## RhCoSe4 (space group P2_1/c)
DFT-r2SCAN results
magnetic moment per formula unit: 1.90 μB

## Ga15CdCu16Se16S15I (space group P1)
r2SCANh results
magnetic moment per formula unit: 0.00 μB

## GaTlF6 (space group P312)
optB86b-vdW results
magnetic moment: 0.00 μB/formula unit

## LiRuPtGe (space group Pnma)
DFT-PBEsol results
total spin moment: 0.00 μB per formula unit